{"formula": "KTaMoO6", "sg": "P2", "xc": "derived from HSE06, and from the study of self-trapping (r2SCAN, with the carrier's self-interaction removed), with any spin-orbit correction", "calculated electron polaron level relative to the valence band maximum, with any spin-orbit correction to E_g [eV]": 2.01}